First-principles data

[r2SCAN+rVV10] C20H16Cd2N10O16 (P-1): conduction-band mass along the layers = 18 mₑ, density-of-states mass of conduction electrons = 14 mₑ, electron effective density of states (Nc) at room temperature = 1.3e+21 per cm³, energy difference between the first and second conduction bands = 0.01 eV, effective mass (holes) = 27 mₑ, mh* (∥ layers) = 20 mₑ